Simulation summary

[DFT-r2SCAN] Y2PS [P4/mmm]: elastic stiffness C11 = 177 GPa, elastic stiffness C12 = 80.6 GPa, elastic stiffness C13 = 28.7 GPa, elastic stiffness C33 = 234 GPa, elastic stiffness C44 = 48.5 GPa, elastic stiffness C66 = 99.8 GPa
[r²SCAN+rVV10] Sn4AsTeSe2 [P2/m]: elastic stiffness C44 = 42.1 GPa, elastic stiffness C55 = 39.8 GPa, elastic stiffness C66 = 28.8 GPa, elastic stiffness C15 = -16.8 GPa, elastic stiffness C25 = 18.1 GPa, elastic stiffness C35 = -0.2 GPa
[r²SCAN+rVV10] C2H6O6Zn [P21/c]: elastic stiffness C11 = 55.1 GPa, elastic stiffness C12 = 23.8 GPa, elastic stiffness C13 = 28.0 GPa, elastic stiffness C22 = 38.0 GPa, elastic stiffness C23 = 24.8 GPa, elastic stiffness C33 = 46.0 GPa
[DFT-r2SCAN] intermetallic La4Ni5Cu2 [P2/m]: elastic stiffness C11 = 113 GPa, elastic stiffness C12 = 48.8 GPa, elastic stiffness C13 = 57.6 GPa, elastic stiffness C22 = 117 GPa, elastic stiffness C23 = 55.6 GPa, elastic stiffness C33 = 91.0 GPa
[DFT-r2SCAN] copper indium selenide Cu2InSe3 [Cc]: elastic stiffness C46 = -7.8 GPa
[r²SCAN+U] CaCoTe2O8 [Cmmm]: elastic stiffness C44 = 40.3 GPa, elastic stiffness C55 = 111 GPa, elastic stiffness C66 = 16.7 GPa
[r²SCAN+rVV10] Ca2GeTe3 [Immm]: elastic stiffness C44 = 19.5 GPa, elastic stiffness C55 = 50.4 GPa, elastic stiffness C66 = 19.1 GPa
[DFT-r2SCAN] PrNi2 [Fd-3m]: elastic stiffness C11 = 159 GPa, elastic stiffness C12 = 95.0 GPa, elastic stiffness C44 = 42.6 GPa
[r²SCAN+U] SrCoSe2O8 [R-3]: elastic stiffness C15 = -2.0 GPa
[DFT-r2SCAN] intermetallic Sc4Ir2CuZn [R-3m]: elastic stiffness C11 = 204 GPa, elastic stiffness C12 = 100 GPa, elastic stiffness C13 = 89.8 GPa, elastic stiffness C33 = 214 GPa, elastic stiffness C44 = 42.1 GPa, elastic stiffness C14 = -13.7 GPa
[DFT-r2SCAN] sodium orthothioborate [C2/c]: elastic stiffness C46 = 2.7 GPa
[r²SCAN+rVV10] C10H16O10Zn [P-1]: elastic stiffness C11 = 58.8 GPa, elastic stiffness C12 = 14.1 GPa, elastic stiffness C13 = 37.8 GPa, elastic stiffness C22 = 30.8 GPa, elastic stiffness C23 = 14.7 GPa, elastic stiffness C33 = 52.1 GPa
[r²SCAN+rVV10] mercury zinc selenide HgZnSe2 [Pna21]: elastic stiffness C44 = 16.6 GPa, elastic stiffness C55 = 16.2 GPa, elastic stiffness C66 = 18.7 GPa
[r²SCAN+rVV10] BaZnSn2F8 [P-1]: elastic stiffness C24 = 3.1 GPa, elastic stiffness C25 = 3.8 GPa, elastic stiffness C26 = 0.7 GPa, elastic stiffness C34 = -3.6 GPa, elastic stiffness C35 = 9.5 GPa, elastic stiffness C36 = -5.0 GPa
[r²SCAN+rVV10] gold gallium selenide AuGaSe2 [Cc]: elastic stiffness C46 = 6.0 GPa
[DFT-r2SCAN] intermetallic Ba2AgSn6 [P-3m1]: elastic stiffness C11 = 49.7 GPa, elastic stiffness C12 = 25.5 GPa, elastic stiffness C13 = 33.5 GPa, elastic stiffness C33 = 79.8 GPa, elastic stiffness C44 = 22.8 GPa, elastic stiffness C14 = -2.9 GPa
[DFT-r2SCAN] lanthanum scandium silicide LaScSi [P4/nmm]: elastic stiffness C11 = 114 GPa, elastic stiffness C12 = 39.9 GPa, elastic stiffness C13 = 38.7 GPa, elastic stiffness C33 = 121 GPa, elastic stiffness C44 = 37.0 GPa, elastic stiffness C66 = 50.1 GPa
[DFT-r2SCAN] CuSnS2O8 [P-1]: elastic stiffness C45 = 4.3 GPa, elastic stiffness C46 = 1.6 GPa, elastic stiffness C56 = 8.2 GPa
[r²SCAN+U] cobalt ruthenium fluoride CoRuF6 [P1]: elastic stiffness C45 = -1.6 GPa, elastic stiffness C46 = 0.0 GPa, elastic stiffness C56 = -2.1 GPa
[DFT-r2SCAN] TiYSbO6 [P-31c]: elastic stiffness C11 = 305 GPa, elastic stiffness C12 = 142 GPa, elastic stiffness C13 = 107 GPa, elastic stiffness C33 = 190 GPa, elastic stiffness C44 = 81.6 GPa, elastic stiffness C15 = 24.1 GPa
[DFT-r2SCAN] calcium silver fluoride CaAgF6 [P-1]: elastic stiffness C44 = 57.7 GPa, elastic stiffness C55 = 15.1 GPa, elastic stiffness C66 = 20.2 GPa, elastic stiffness C14 = 14.5 GPa, elastic stiffness C15 = 3.7 GPa, elastic stiffness C16 = 1.9 GPa
[DFT-r2SCAN] intermetallic EuCu5 [P6/mmm]: elastic stiffness C11 = 148 GPa, elastic stiffness C12 = 69.9 GPa, elastic stiffness C13 = 76.4 GPa, elastic stiffness C33 = 186 GPa, elastic stiffness C44 = 40.7 GPa
[DFT-r2SCAN] RhV3S6 [P-1]: elastic stiffness C44 = 71.3 GPa, elastic stiffness C55 = 69.2 GPa, elastic stiffness C66 = 56.2 GPa, elastic stiffness C14 = 1.2 GPa, elastic stiffness C15 = 4.8 GPa, elastic stiffness C16 = 3.7 GPa
[DFT-r2SCAN] yttrium osmium hydride YOsH5 [Cmcm]: elastic stiffness C11 = 193 GPa, elastic stiffness C12 = 57.1 GPa, elastic stiffness C13 = 46.2 GPa, elastic stiffness C22 = 153 GPa, elastic stiffness C23 = 30.8 GPa, elastic stiffness C33 = 232 GPa
[DFT-r2SCAN] intermetallic Sr2NiRh2 [Cmce]: elastic stiffness C44 = 31.6 GPa, elastic stiffness C55 = 40.8 GPa, elastic stiffness C66 = 23.3 GPa
[DFT-r2SCAN] intermetallic Ta2V2Mo3 [C2/m]: elastic stiffness C44 = 61.9 GPa, elastic stiffness C55 = 64.9 GPa, elastic stiffness C66 = 94.7 GPa, elastic stiffness C15 = -17.8 GPa, elastic stiffness C25 = -16.9 GPa, elastic stiffness C35 = 28.8 GPa
[DFT-r2SCAN] yttrium palladium platinum germanide YPdPt2Ge2 [P-3m1]: elastic stiffness C11 = 255 GPa, elastic stiffness C12 = 147 GPa, elastic stiffness C13 = 100 GPa, elastic stiffness C33 = 149 GPa, elastic stiffness C44 = 49.8 GPa, elastic stiffness C14 = 29.3 GPa
[DFT-r2SCAN] Zn5SeS4 [I-4m2]: elastic stiffness C11 = 131 GPa, elastic stiffness C12 = 34.7 GPa, elastic stiffness C13 = 61.8 GPa, elastic stiffness C33 = 103 GPa, elastic stiffness C44 = 47.7 GPa, elastic stiffness C66 = 21.2 GPa
[DFT-r2SCAN] intermetallic Mg6InGa6 [Immm]: elastic stiffness C11 = 67.6 GPa, elastic stiffness C12 = 46.0 GPa, elastic stiffness C13 = 41.8 GPa, elastic stiffness C22 = 69.7 GPa, elastic stiffness C23 = 41.3 GPa, elastic stiffness C33 = 70.9 GPa
[DFT-r2SCAN] iron cobalt platinum nitride FeCo2PtN [P4/mmm]: elastic stiffness C11 = 427 GPa, elastic stiffness C12 = 158 GPa, elastic stiffness C13 = 137 GPa, elastic stiffness C33 = 372 GPa, elastic stiffness C44 = 91.8 GPa, elastic stiffness C66 = 113 GPa
[DFT-r2SCAN] yttrium titanium oxide Y2Ti4O11 [C2/c]: elastic stiffness C46 = 0.9 GPa
[DFT-r2SCAN] calcium cobalt nickel silicide CaCoNiSi2 [I-4m2]: elastic stiffness C11 = 213 GPa, elastic stiffness C12 = 43.0 GPa, elastic stiffness C13 = 73.4 GPa, elastic stiffness C33 = 180 GPa, elastic stiffness C44 = 85.3 GPa, elastic stiffness C66 = 72.6 GPa